First-principles data

## Ru2Ir9Co (P4/mmm), at 1.5 GPa
PBEsol+DMFT results
electronic heat capacity coefficient: 28.73 mJ/(mol K²)

## orthorhombic ZnV2O (#63)
PBEsol+DMFT results
electronic heat capacity coefficient: 7.232 mJ/(mol K²)

## rhombohedral MoScN2 (#166)
PBEsol+DMFT results
electronic heat capacity coefficient: 4.096 mJ/(mol K²)

## L12 Ni3Au, lattice fixed to that of AuCu3
PBEsol+DMFT results
electronic heat capacity coefficient: 103.36 mJ/(mol K²)

## tetragonal Al4Nb2Sc (#139)
PBEsol+DMFT results
electronic heat capacity coefficient: 7.476 mJ/(mol K²)

## tetragonal PtIrTiMg (#119), (100) surface plane, 4.1 Å thick film
PBEsol+DMFT results
electronic heat capacity coefficient: 6.408 mJ/(mol K²)

## tetragonal NiCo2 (#139), (110) surface plane, 5.2 Å thick film
PBEsol+DMFT results
electronic heat capacity coefficient: 120.78 mJ/(mol K²)

## cubic niobium(II) oxide (NbO) (#221), +4.5% [001]/[110] shear strain
PBEsol+DMFT results
electronic heat capacity coefficient: 2.788 mJ/(mol K²)
experiment: unstrained NbO (ordered defect NaCl, Pm-3m): Sommerfeld coefficient 2.48 mJ/(mol K²)